crystal & space group & method & result \\
\hline
TlHgCl3 & Pnma & DFT (PBEsol) & cell volume V (20 atoms) 545.6 Å³; volume per atom 27.28 Å³ \\
KHgF4 & I4/mcm & r2SCAN meta-GGA & unit cell volume (24 atoms) 402.5 Å³; volume per atom 16.77 Å³ \\
Ba2ZrHfO6 & #225 & DFT (PBEsol) & volume of the unit cell 585.1 Å³; number of atoms in the cell 40 \\
SbS & #164 & DFT-LDA & volume of the conventional unit cell (Z = 6) 286.4 Å³; volume per atom 23.86 Å³ \\
AlS (aluminum monosulfide) & #166 & r2SCAN+rVV10 & cell volume V (hexagonal axes, 12 atoms) 261.8 Å³; volume per atom 21.82 Å³ \\
GdPSeS3 & #2 & r2SCAN+rVV10 & unit cell volume 298.8 Å³; number of atoms in the cell 12 \\
CoAgCu3 & #44 & SevenNet-l3i5 (machine-learned potential) & unit cell volume (Z = 2) 130.7 Å³; volume per atom 13.07 Å³ \\
C6Cl6 & P21/c & PET-MAD-S 1.6+D3(BJ) (machine-learned potential) & cell volume V (Z = 2) 447.4 Å³ \\
KInO2 & #33 & TM & cell volume V (16 atoms) 271.7 Å³ \\
BiRuO3 & #161 & DFT (PBE) & unit cell volume (hexagonal axes, 30 atoms) 370.4 Å³ \\
TaVW4 & #123 & r2SCAN meta-GGA & conventional cell volume (6 atoms) 94.32 Å³; volume per atom 15.72 Å³ \\
Y8C2BiAs3 & #38 & r2SCAN meta-GGA & unit-cell volume 676.1 Å³; number of formula units Z 2 \\